Simulation summary

- Cu2CdO4 [Fd-3m, #227]: DFT-r2SCAN cell volume (Z = 8) 629.4 Å³, volume per atom 11.24 Å³
- CrMoBr6 [P4_2/m, #84]: r2SCAN+rVV10 unit cell volume (16 atoms) 464.6 Å³
- fcc elemental antimony: DFT-PBEsol (remark: doubtful) volume of the conventional unit cell (4 atoms) 104.9 Å³
- CuNi2O3 [P3_121, #152]: DFT-r2SCAN unit cell volume (Z = 3) 166.1 Å³